[r2SCAN] YRu4Si2 in P42/mnm: 450 nm reflectance = 58 %, 550 nm reflectance = 60 %, 633 nm reflectance = 61 %, 650 nm reflectance = 60 %
[r2SCAN+rVV10 shifted to the HSE06 gap] Na3Dy2YTe6 in C2/m (remark: 4f levels left out): computed absorption edge offset above E_g = 1.09 eV, lowest photon energy with direct absorption coefficient α_dir ≥ 10 μm⁻¹ = 2.97 eV, 589 nm absorption coefficient due to k-conserving transitions = 0.00 per μm, photovoltaic efficiency limit of a 0.5 μm film from direct optical transitions = 3.4 %
[r2SCAN + SOC] Mg4MnAu5 intermetallic in P4/mmm, No. 123: magneto-crystalline anisotropy energy density K_MCA = -1.91 MJ/m³, E_MAE = -2.1 meV per magnetic atom
[r2SCAN] PtIn3 in Cmcm, interstitial H: binding energy of an extra hydrogen atom to the host lattice = -0.58 eV, V(host + one H atom) − V(host) = 7.8 Å³, change in the cell's net magnetic moment due to a single hydrogen interstitial = 0.00 μB
[PET-MAD-S 1.6 (machine-learned potential)] BeZnSe2 in P-4m2: atomic volume = 19.8 A^3/atom
[r2SCAN] orthorhombic ZrMo2O8: hole effective mass along [001] = 2.3 m₀, m_h* (∥ b) = 5.0 m₀, hole eff. mass (a direction) = 6.8 m₀
[r2SCAN] scandium molybdenum nitride Sc3MoN5 in R-3m, No. 166: enthalpy of formation = -1.50 eV/atom
[WC] La3Au2Si4 in C2/m, (110) surface, 7.9 Å film (remark: doubtful: it includes the strain energy of another functional's geometry): surface energy γ = 1.20 J/m^2
[r2SCAN] ScMg5 intermetallic in Cmmm, No. 65: magnetic moment = 0.00 μ_B/atom
[HLE16] Mn2GeSe4 in I-42m, No. 121, uniaxial [001] strain of -2.4% (remark: doubtful): direction-averaged hole mass m_h (harmonic mean) = 3.721 m₀
[r2SCAN] Ni2RhIr intermetallic in Pmm2, No. 25: DOS at the Fermi level = 1.15 per eV per atom
[r2SCAN] plutonium ruthenium platinum silicide Pu2RuPt3Si4 in P-4m2, No. 115: DOS at the Fermi level = 0.58 per eV per atom